Computed values

[r2SCAN+rVV10] Li2C6H4O8S2·2H2O (P-1, #2): average Bader volume per Li atom = 3.1 Å³, average Bader volume per H atom = 2.9 Å³, average Bader volume per C atom = 10.3 Å³, average Bader volume per O atom = 16.0 Å³, average Bader volume per S atom = 5.0 Å³
[r2SCAN+rVV10] YSmS2Br2 (Pmm2, #25): electron m* (∥ a) = 0.68 m₀, effective mass of electrons along the crystallographic c axis = 0.98 m₀, electron effective mass along the b axis = 1.8 m₀
[r2SCAN + spin-orbit coupling] NiAs-type magnesium selenide, electrons in the conduction band: peak thermoelectric power factor per relaxation time at 300 K for a thermopower magnitude of 100 μV/K or more = 5.6 ×10¹⁰ W/(m K² s), peak thermoelectric power factor per relaxation time at 600 K for a thermopower magnitude of 100 μV/K or more = 51 ×10¹⁰ W/(m K² s)
[DFT (r2SCAN)] In2AuBa4 (I4/mmm, #139): real part of the dielectric constant at a wavelength of 633 nm = -4.9, dielectric loss factor ε″ at 633 nm wavelength = 10
[DFT (r2SCAN)] Mn4N3 (I4/mmm): enthalpy of formation = -0.56 eV/atom
[r2SCAN+rVV10] CuCe2CsSeS3 (Cmcm, #63): mh* along a = 29 m₀
[DFT (r2SCAN)] RuTiRhSe4 (Cm, #8): cell volume per atom = 18.5 A^3/atom
[DFT (r2SCAN)] NbMo3As6 (Cm): density of electronic states g(E) within roughly 0.4 eV on either side of the Fermi level = 0.407 states/eV per atom